compound, symmetry, theory, result
Al24O40Zn3, "Cm, #8", r2SCAN, unit cell volume 1258 Å³; number of atoms in the cell 134; volume per atom 9.390 Å³
Cs2ZnInBi2, P3m1, r2SCAN+rVV10, unit cell volume 243.4 Å³; number of atoms in the cell 6